When a (100)-oriented MgAgZn₂ surface [I4̄m2] (slab thickness = 8.2 Å) is calculated with PET-OMat-S (machine-learned potential), the γ_surf is 0.81 J m⁻².